Q: What does r2SCAN+U give for Ba<sub>2</sub>F<sub>6</sub>Ni (P-3m1, trigonal)?
A: The theoretical electronic band gap is 5.46 eV.

Q: What does r2SCAN+rVV10 give for cubic PbTiO<sub>3</sub>(110)/AlSb(110), lattice match 2?
A: The work of separation is 0.997 J m⁻², the minimum distance across the interface d<sub>min</sub> is 1.75 Å and the dipole potential step across the interface is -1.34 eV.